crystal	symmetry	system	method	result
RbKFe2Cl8	C2/m, no. 12	-	r2SCAN+U+rVV10	Curie–Weiss θ -2.1 K
Ru4FeGa5	P4/mmm	(110) surface, 4.2 Å film	HSEsol	net magnetic moment μ 0.6 Bohr magnetons per atom